DFT results

formula; space group; method; remark; result
PdBi2; Fm-3m; r2SCAN+rVV10; -; "cell volume V 310.3 Å³; number of formula units Z 4"
wurtzite InN; P63mc; PBE+D3; -; "conventional cell volume (4 atoms) 64.77 Å³; volume per atom 16.19 Å³"
hafnium orthosilicate; Cmmm, #65; r2SCAN meta-GGA; -; "volume of the unit cell (12 atoms) 120.9 Å³; volume per atom 10.08 Å³"
lithium metagermanate; Cmc2_1, #36; rVV10; -; "unit cell volume 260.9 Å³; number of formula units Z 4"
MgAg4Zn2Ga; P4/mmm, #123; r2SCAN+SOC; -; "unit cell volume 130.2 Å³; number of atoms in the cell 8"
CaCd2As2; P-3m1, #164; DFT (PBEsol); -; "unit-cell volume 117.1 Å³; number of atoms in the cell 5"
C10H22N2O; C2/c, #15; r2SCAN+rVV10; -; "cell volume 1029 Å³; number of formula units Z 4"
TaZr2TiN2; Amm2, #38; DFT (PBEsol); -; unit cell volume (Z = 2) 169.7 Å³
MgGeTi2O6; R3, #146; DFT (PBE); -; unit cell volume (hexagonal axes, Z = 3) 338.0 Å³
SrAl2Ga2; P-3m1; DFT (PBEsol); -; unit cell volume (5 atoms) 117.4 Å³
CoCuSn2; P-6m2, #187; DFT (PBE); -; "cell volume 145.4 Å³; number of atoms in the cell 8"
MoCuSi2; P4/nmm, #129; r2SCAN meta-GGA; -; unit cell volume (Z = 2) 106.8 Å³
SrAg6F8; R-3, #148; r2SCAN meta-GGA; -; "unit cell volume (hexagonal axes) 703.3 Å³; number of formula units Z 3"
Sn3Si2Ge5; R3m, #160; r2SCAN meta-GGA; -; cell volume (hexagonal axes, 30 atoms) 773.8 Å³
CoCu2; C2/m; DFT (PBEsol); -; "cell volume 132.1 Å³; number of formula units Z 4"
C; Ia-3; r2SCAN meta-GGA; -; "unit cell volume 89.47 Å³; number of atoms in the cell 16"
Ba4SrAl5Sn; P-6m2, #187; r2SCAN meta-GGA; -; unit-cell volume (Z = 1) 347.9 Å³
GeHfO3; Pm-3m, #221; MACE-MPA-0 (machine-learned potential); -; cell volume V (Z = 1) 69.08 Å³
chalcopyrite AGSe; I-42d, #122; DFT (PBE); -; "cell volume V 411.9 Å³; number of formula units Z 4"
MoPt7; P-6m2, #187; r2SCAN meta-GGA; -; unit cell volume (8 atoms) 122.4 Å³
La6Al3GaGe2; C2, #5; r2SCAN meta-GGA; -; "unit cell volume 680.1 Å³; number of atoms in the cell 24; volume per atom 28.34 Å³"
B2 YRh; -; r2SCAN meta-GGA; -; "unit cell volume 39.87 Å³; number of formula units Z 1"
CrIr3; Pm-3m, #221; HSE06 hybrid DFT; doubtful; "volume of the unit cell 55.46 Å³; number of atoms in the cell 4"
Ni21Ge2B6; Fm-3m; r2SCAN meta-GGA; -; "unit cell volume 1116 Å³; number of formula units Z 4"
CrWHfN3; P3m1, #156; DFT (PBEsol); not the ground state; "volume of the unit cell 59.58 Å³; number of atoms in the cell 6; volume per atom 9.929 Å³"
Ba3NbN3; P63/m; r2SCAN meta-GGA; -; "cell volume V (Z = 2) 344.8 Å³; volume per atom 24.63 Å³"
PdTl6Pb; I4/m, #87; r2SCAN meta-GGA; -; cell volume V (Z = 4) 904.6 Å³
ScCu2; I4/mmm, #139; DFT (PBEsol); -; cell volume (6 atoms) 87.45 Å³
HgTlInSnBr4; Cm, #8; HSE06 hybrid DFT; -; unit-cell volume (16 atoms) 565.3 Å³
trifluorosulfonium tetrafluoroborate; R3, #146; HSE06+D3; -; "cell volume (hexagonal axes) 497.1 Å³; number of formula units Z 3"
Ga8Te3Se3S2; P3m1, #156; MACE-MPA-0+D3(BJ) (machine-learned potential); -; volume of the conventional unit cell (16 atoms) 414.3 Å³
BeAg2SiTeSe3; P1; HSE06 hybrid DFT; -; "cell volume 189.7 Å³; number of atoms in the cell 8; volume per atom 23.72 Å³"